When VW2MnB4 (Pmm2) is calculated with PBEsol, the mean spin polarisation of the phonon-limited current is -19 %, the maximum current spin polarization in any direction (electron–phonon scattering only) is 56 %, the magnitude of the mean phonon-limited current spin polarization is 19 % and the smallest principal value of the phonon-limited resistivity tensor at room temperature is 14.71 μΩ-cm.